compound  space group  functional  compression modulus [GPa]
Ba3Bi2Al2O3 (barium bismuth aluminum oxide)  R32  DFT-r2SCAN  42
Li2Bi4Se7 (lithium bismuth selenide)  R-3m  r²SCAN+rVV10  31